{"formula": "As4Sn3", "sg": "P6_3/m", "xc": "DFT-r2SCAN", "cell volume (Z = 2) [Å³]": 460.8}
{"formula": "In3Sb2", "sg": "P-3m1", "xc": "DFT (LDA)", "unit cell volume [Å³]": 145.9, "number of formula units Z": 1}
{"formula": "Ba2HgH6", "sg": "I4/mmm", "xc": "PET-OMAD-S (machine-learned potential)", "unit cell volume [Å³]": 257.5, "number of formula units Z": 2}
{"formula": "InTe3V", "sg": "Pnma", "xc": "r2SCAN+rVV10", "cell volume V [Å³]": 590.2, "number of formula units Z": 4, "volume per atom [Å³]": 29.51}
{"formula": "Au3Cs3P2", "sg": "R-3m", "xc": "DFT-r2SCAN", "conventional cell volume (hexagonal axes, Z = 3) [Å³]": 783.5}
{"formula": "NbSeSnTe3", "sg": "Pm", "xc": "r2SCAN+rVV10", "volume of the conventional unit cell [Å³]": 179.2, "number of atoms in the cell": 6, "volume per atom [Å³]": 29.87}
{"formula": "CSi3Sn2", "sg": "P3m1", "xc": "rev-vdW-DF2", "cell volume (Z = 1) [Å³]": 126.8}
{"formula": "Cs3O4P", "sg": "R3", "xc": "DFT-r2SCAN", "conventional cell volume (hexagonal axes) [Å³]": 540.7, "number of atoms in the cell": 24}